DFT results

According to vdW-DF, InTeF in P-1 has a hole mass (harmonic mean over directions) of 0.305 m_e.
At the WC level, Cs2CaGeCl6 in Fm-3m shows a hole mass (harmonic mean over directions) of 0.967 m_e.
At the GGA-PBEsol level, CaF8Y2 in C2/m, No. 12 (remark: doubtful) shows a hole mass (harmonic mean over directions) of 6.287 m_e.
At the LDA level, Mg5Se3Te3Zn in P3m1, No. 156 (+1.5% biaxial strain in the (11-20) plane) shows a hole mass (harmonic mean over directions) of 0.331 m_e.
At the GGA-PBEsol level, AlGaNb2O8 in Cm (remark: doubtful) shows a hole mass (harmonic mean over directions) of 2.685 m_e.
At the LDA level, CaCl4Cu2 in P-42m, No. 111 (remark: doubtful) shows a hole mass (harmonic mean over directions) of 2.364 m_e.
According to GGA-PBEsol, monoclinic Y2O3 in C2/m (+4.5% biaxial strain in the (010) plane, other dimensions held) has a hole mass (harmonic mean over directions) of 1.253 m_e, an energy relative to the unstrained cell of 52.61 meV/atom and a mean in-plane stress, positive in tension of 12.82 GPa.
According to WC, ordered Sr0.8Ba0.2S in I4/mmm, No. 139 has a hole mass (harmonic mean over directions) of 0.493 m_e.
At the r²SCAN level, ordered Cd0.25Hg0.5Zn0.25S in P3m1, No. 156 shows a hole mass (harmonic mean over directions) of 0.248 m_e, a shear modulus (Hill average) of 17.64 GPa, a Young's modulus (Hill average) of 48.29 GPa, an elastic constant C11 of 81.72 GPa and an elastic constant C12 of 49.30 GPa.
According to LDA, ZnTe in F-43m has a hole mass (harmonic mean over directions) of 0.181 m_e, a shear modulus (Hill average) of 25.96 GPa, a Young's modulus (Hill average) of 67.43 GPa, an elastic constant C11 of 78.32 GPa and an elastic constant C12 of 44.66 GPa. Measurements on it find a hole mass of 0.68 m_e (zincblende, 300 K), a shear modulus of 23.5 GPa, a Young's modulus of 61.1 GPa, a C11 of 72.2 GPa (cubic) and a C12 of 40.7 GPa (300 K).
At the GGA-PBEsol level, indium(I) bromide in Fm-3m, No. 225 shows a hole mass (harmonic mean over directions) of 0.219 m_e.